Simulation summary

KSr2BiF8 in I4/mmm; r²SCAN; energy above the convex hull: 9 meV/atom; cohesive energy per atom: 4.65 eV per atom; ρ_calc: 4.90 g cm⁻³; ΔE_f with SOC: -3.457 eV per atom
Sr9As4S15 in R3m; r2SCAN+rVV10; single-crystal elastic constant C11: 74.5 GPa; single-crystal elastic constant C12: 27.0 GPa; single-crystal elastic constant C13: 26.8 GPa; single-crystal elastic constant C33: 69.3 GPa; single-crystal elastic constant C44: 23.9 GPa; single-crystal elastic constant C14: -5.7 GPa
Rb4Y3PuO8 in R-3m; r²SCAN; saturation magnetization: 0.21 T
PtAlCrSe4 in P-3m1; r2SCAN+rVV10; V/N: 22 Å³ per atom
Sr3FeSbO7 in I4mm; r2SCAN+U and HSE06 (remark: signs depend on the cell's orientation); piezoelectric coefficient e15: -0.68 C m⁻²; piezoelectric coefficient e31: -0.15 C m⁻²; piezoelectric coefficient e33: -1.47 C m⁻²
monoclinic CaGa2O4, H in an interstitial position; HSE; (+/−) defect level above the top of the valence band: 4.15 eV; (+/−) defect level below the bottom of the conduction band: 0.74 eV
Sr2BN2I in P21/m; r²SCAN; energy above the convex hull: 0.0 meV/atom; cohesive energy per atom: 4.93 eV per atom; ρ_calc: 3.91 g cm⁻³; ΔE_f with SOC: -1.489 eV per atom; vs measured: Sr2BN2I (monoclinic): density = 3.936 g/cm³ (calculated from X-ray cell)
LiYbTe2 in R-3m; BEEF-vdW; lowest ω_opt(Γ) (< 0 if imaginary): -202.9 cm⁻¹
AtCl3 in Cmc21, under +3.6% shear between [100] and [001]; rVV10 (remark: doubtful: it relaxed to a cell whose proportions differ from the given one's by over 8%); lowest ω_opt(Γ) (< 0 if imaginary): 38.88 cm⁻¹
Li6ZnO4 in P42/nmc; r²SCAN; ion-clamped dielectric constant: 2.97; ionic permittivity: 5.32; refraction index: 1.72; birefringence: 0.038; R (below E_g): 0.071; optical polarizability: 9.21 Å³ per formula unit
AgZnGaS3 in Cm, +2% biaxial strain in the (001) plane, other dimensions held; HLE17; CBM effective mass: 0.24 m_0
BaZrO3 (110) [Pm-3m]/LaSb5O12 (10-14) [R-3m] interface; r2SCAN+rVV10; ideal work of separation: 1.45 J/m²; shortest interatomic distance across the interface: 1.89 Å; interface dipole potential: -0.769 eV
Cs3TaS2Se2 in Fmm2, (001) biaxial strain, ε = -2%; HSE; lowest ω_opt(Γ) (< 0 if imaginary): 29.70 cm⁻¹
Zr5NbB3C2 in C2/m; GGA-PBEsol; average DOS within approximately ±0.4 eV of the Fermi level: 0.411 states/eV per atom; mixing enthalpy with respect to C2/m Zr5NbC5 and C2/m Zr5NbB5: -28.87 meV/atom
CoRh2Te2 in Ibam; r²SCAN; mean Bader basin volume V_Bader of Co: 11.3 Å³; mean Bader basin volume V_Bader of Rh: 16.9 Å³; mean Bader basin volume V_Bader of Te: 20.8 Å³
amorphous As16S84; r2SCAN+rVV10 (remark: a learned potential made the glass; its conductivities tend to be high); Cahill–Pohl κ_min at 300 K: 0.29 W/m·K; κ_min (Cahill-Pohl, high-T limit): 0.30 W/m·K; longitudinal sound velocity v_l: 2.34 km/s; transverse sound speed c_T: 1.24 km/s
NbRu (101) [P4/mmm]/Cu (100) [Fm-3m] interface, coincidence cell 4; r2SCAN+rVV10; ideal work of separation: 3.89 J/m²; shortest interatomic distance across the interface: 2.54 Å; contact potential difference Φ(NbRu) − Φ(Cu): -0.132 eV
Zr5Al3N in P63/mcm; r²SCAN; Zr 4d partial density of states at the Fermi level per eV per Zr atom: 0.79; Al 3p partial density of states at the Fermi level per eV per Al atom: 0.36; N 2p partial density of states at the Fermi level per eV per N atom: 0.083
InGeTe2 in R-3m, (10-14)-oriented surface; r2SCAN+rVV10; surface energy per unit area: 0.4 J/m²
Er2Rh3Si in R-3m; r²SCAN; pressure dependence ∂ν_i/∂P of the highest-frequency vibration: 5.7 cm-1/GPa; mode gamma of the highest-energy phonon: 2.59; min. Grüneisen γ (modes ≥ 50 cm-1): 0.8; K: 160 GPa
NiCu7 in P2/m, neutral Cu-site vacancy (site 4 of 5), 32-atom host supercell, Ni-rich regime; SevenNet-0 (machine-learned potential); formation energy E_f: 0.9 eV
Sc12Ni6In in Im-3; r²SCAN (remark: metallic, and in good metals electrons carry most of the heat); ratio of bulk to shear moduli (K/G): 2.19; P-wave velocity V_P: 5.35 km/s; transverse elastic wave velocity v_t: 2.85 km/s; average sound velocity: 3.18 km/s; Debye temperature T_D: 353 K; glass limit of κ_lat: 0.85 W/m·K
La4YN5 in I4; r²SCAN; modulus of elasticity in shear: 53.7 GPa; modulus of elasticity in tension: 141 GPa; ν: 0.31; ρ_calc: 6.60 g cm⁻³; bulk modulus of elasticity: 119 GPa; universal anisotropy factor A_U: 1.5
Ca3Mg2In in P4/mmm; r²SCAN; color coordinate L*: 83; CIELAB a*: -3; CIELAB b*: 5; CIELAB chroma C*: 5